First-principles data

When 1T-CaI₂ is calculated with r²SCAN+D3(BJ)-ATM, the calculated minimum direct energy gap is 4.725 eV. We ran r²SCAN+rVV10 with HSE06 band edges on the TiN(110)/ML BiOBr contact (remark: the sheet didn't stay whole; this method failed a lab check: a barrier's change between two contacts, against spectra) and found that its hole injection barrier is 3.83 eV. We ran r2SCAN on Hf₂Cu₂Zn in P4/mbm, tetragonal and found that its mean atoms-in-molecules (AIM) basin volume for Hf is 14.7 Å3, its mean atoms-in-molecules (AIM) basin volume for Cu is 17.3 Å3 and its mean atoms-in-molecules (AIM) basin volume for Zn is 17.9 Å3. We ran MS0 on an yttrium-on-lanthanum substitution in LaInOSe₂ in Aem2, orthorhombic (1 out of 8) (remark: doubtful: it includes the strain energy of another functional's geometry) and found that its energy of substitution is 0.29 eV. We ran PBEsol on Ga₄Se₃S₅ in P1, triclinic (remark: doubtful) and found that its static dielectric constant κ is 12.7. When the (101̄0) surface plane of YMgZn in P6̄2m, hexagonal (top layer Mg, then Zn and, on the other side, top layer YMgZn, then Mg) is calculated with r2SCAN, the average surface energy of the two slab faces is 1.27 J/m² and the mean tensile surface stress averaged over in-plane directions is 0.4 N/m. We ran r²SCAN+rVV10 on a film of tetragonal Ba₂OTe(001) on tetragonal ZrGeO₄(001) and found that its work of interfacial separation is 0.571 J/m², its minimum distance across the interface d_min is 2.87 angstrom and its interfacial dipole energy is -1.13 eV. We ran r²SCAN with spin–orbit coupling on electrons in the conduction band of Ba₃Lu₄O₉ in R3, rhombohedral and found that its S at carrier concentration 1e+18 cm⁻³ and T = 600 K is -607 μV/K, its S at carrier concentration 1e+19 cm⁻³ and T = 600 K is -412 μV/K, its S at carrier concentration 1e+20 cm⁻³ and T = 600 K is -239 μV/K and its S at carrier concentration 1e+21 cm⁻³ and T = 600 K is -122 μV/K. When Au₅Sb in C2/m, monoclinic is calculated with r2SCAN, the D(E_F) is 0.29 per eV per atom. When MnTa₂NbS₈ in Pmm2, orthorhombic is calculated with r²SCAN+rVV10, the 11 component of the elastic stiffness tensor in Voigt notation is 185 GPa, the 12 component of the elastic stiffness tensor in Voigt notation is 11.1 GPa, the 13 component of the elastic stiffness tensor in Voigt notation is 50.0 GPa, the 22 component of the elastic stiffness tensor in Voigt notation is 48.5 GPa, the 23 component of the elastic stiffness tensor in Voigt notation is 9.3 GPa and the 33 component of the elastic stiffness tensor in Voigt notation is 180 GPa. When CeGaSn2Cl8 in P-1 is calculated with r²SCAN+U, the conduction-band density-of-states effective mass is 21 m_e, the CB effective density of states at 300 K is 2.4e+21 cm⁻³, the gap to the next-higher conduction band in the same spin channel is 0.00 eV, the energy distance to the bottom of the conduction band of opposite spin is 0.76 eV, the hole DOS effective mass is 21 m_e and the N_v at 300 K is 2.4e+21 cm⁻³. When Ba₂VO(PO₄)₂ in C2/c, monoclinic is calculated with r²SCAN+U, the E_f is -2.99 eV/atom.